DFT results

## Pbca HfO2(010) on C2/c BiVO4(010)
r²SCAN+rVV10 with HSE06 band edges results
VBM of HfO$_2$ relative to BiVO$_4$: -1.09 eV
CBM of HfO$_2$ relative to BiVO$_4$: 1.78 eV

## cubic Ni$_4$TiGeO$_8$ (F$\bar{4}$3m)
r²SCAN+U results
ω$_{max}$: 787 1/cm
DOS-weighted average phonon frequency ω$_{av}$: 377 1/cm
Θ$_D$ from the first moment of the phonon DOS: 723 K
width of the widest forbidden frequency range between phonon bands: 132 1/cm
vibrational energy at 0 K: 70.1 meV/atom
c$_V$(298 K): 0.543 J/g·K